Simulation summary

With r2SCAN, we obtain for GeF<sub>2</sub> in P2<sub>1</sub>2<sub>1</sub>2<sub>1</sub> an enthalpy of formation of -2.2 eV atom⁻¹. In the lab, it shows a formation enthalpy of -157.35 kcal/mol (298 K).

With RPA@r2SCAN, we obtain for PdMnN<sub>2</sub> in I-42d an enthalpy of formation of 0.3 eV atom⁻¹.

With r2SCAN+rVV10, we obtain for MgBiBa<sub>2</sub>Se<sub>5</sub> in Cmc2<sub>1</sub> an enthalpy of formation of -1.5 eV atom⁻¹.

Calculations on PbInOsTh<sub>2</sub> in P2<sub>1</sub>/m with r2SCAN yield an enthalpy of formation of -0.4 eV atom⁻¹.

Calculations on MgBa<sub>2</sub> in I4/mmm with r2SCAN yield an enthalpy of formation of 0.0 eV atom⁻¹.

With HSE06, we obtain for CuHf<sub>3</sub> in P4/mmm (remark: doubtful: it includes the strain energy of another functional's geometry) an enthalpy of formation of 0.0 eV atom⁻¹.

Calculations on Fr2RhF5 in P4/mmm with rMS-RPBEl yield an enthalpy of formation of -2.1 eV atom⁻¹.

With r2SCAN+rVV10, we obtain for AuRbSe in Cmcm an enthalpy of formation of -0.8 eV atom⁻¹.

With PBEsol, we obtain for Al<sub>2</sub>Pu in Fd-3m (remark: not the ground state) an enthalpy of formation of -0.4 eV atom⁻¹. Experimentally, it has a formation enthalpy of -141.9 kJ/mol.

Calculations on OsTc<sub>3</sub>Y<sub>2</sub> in P6<sub>3</sub>/mmc with r2SCAN yield an enthalpy of formation of -0.2 eV atom⁻¹.

With r2SCAN, we obtain for ZnAu<sub>2</sub>La<sub>3</sub> in P4/mmm an enthalpy of formation of -0.7 eV atom⁻¹.

With r2SCAN, we obtain for Zn<sub>2</sub>Ni<sub>2</sub>Nb in Cmmm an enthalpy of formation of -0.1 eV atom⁻¹.

With r2SCAN+SOC, we obtain for GaAg<sub>3</sub>Mg<sub>4</sub> in P4/mmm an enthalpy of formation of -0.2 eV atom⁻¹.

Calculations on Cu<sub>3</sub>NiY<sub>4</sub> in Pm with r2SCAN yield an enthalpy of formation of -0.3 eV atom⁻¹.

Calculations on HfZrLiAg in P4mm with r2SCAN yield an enthalpy of formation of 0.0 eV atom⁻¹.

Calculations on PbCl2-type SnCl<sub>2</sub> with revPBE (remark: it relaxed far from the starting structure) yield an enthalpy of formation of -1.0 eV atom⁻¹. In the lab, SnCl2 (Pnma) shows a formation enthalpy of -325.1 kJ/mol (298 K).

With r2SCAN, we obtain for Mg4IrAgGe2 in P-6m2 an enthalpy of formation of -0.3 eV atom⁻¹.

With r2SCAN, we obtain for IrEuGeH in P4/nmm an enthalpy of formation of -0.8 eV atom⁻¹.

Calculations on Rb2AsSiH in P21/m with TPSS (remark: doubtful: it includes the strain energy of another functional's geometry) yield an enthalpy of formation of -0.3 eV atom⁻¹.

With r2SCAN, we obtain for TaMn3 in P3m1 an enthalpy of formation of 0.0 eV atom⁻¹.

With revTPSS, we obtain for HfMoZn4 in F-43m an enthalpy of formation of -0.2 eV atom⁻¹.

Calculations on AlIn<sub>3</sub>As<sub>4</sub> in Cm (ordered P1 structure with 46% unlike-atom pairs) with LDA (remark: doubtful: it includes the strain energy of another functional's geometry) yield an enthalpy of formation of -0.3 eV atom⁻¹.

Calculations on CaLaPtAu in Amm2 with r2SCAN yield an enthalpy of formation of -1.0 eV atom⁻¹.

With MACE-MPA-0+D3(BJ) (machine-learned potential), we obtain for Ga2Se2S3 in C2/m an enthalpy of formation of -0.4 eV atom⁻¹.

With MACE-MPA-0 (machine-learned potential), we obtain for Nb<sub>3</sub>TaO<sub>8</sub> in Immm an enthalpy of formation of -2.6 eV atom⁻¹.

Calculations on Mg<sub>3</sub>Sc<sub>9</sub>O<sub>2</sub> in P-3m1 with r2SCAN+rVV10 yield an enthalpy of formation of -0.9 eV atom⁻¹.

Calculations on TiAlC in P4/nmm with LAK (remark: doubtful: it includes the strain energy of another functional's geometry) yield an enthalpy of formation of -0.5 eV atom⁻¹.

With PBEsol, we obtain for SrPdF6 in Fm-3m an enthalpy of formation of -2.3 eV atom⁻¹.

With r2SCAN, we obtain for In4PS8 in F-43m an enthalpy of formation of -0.4 eV atom⁻¹.

Calculations on Rh<sub>2</sub>BaP<sub>2</sub> in C2/c with r2SCAN yield an enthalpy of formation of -1.1 eV atom⁻¹.

With r2SCAN+rVV10, we obtain for C<sub>15</sub>H<sub>16</sub>IN<sub>3</sub>O<sub>5</sub> in P-1 an enthalpy of formation of -0.2 eV atom⁻¹.

With vdW-DF-C09, we obtain for BiTlNa<sub>2</sub>I<sub>6</sub> in R3 (remark: doubtful: it includes the strain energy of another functional's geometry) an enthalpy of formation of -1.2 eV atom⁻¹.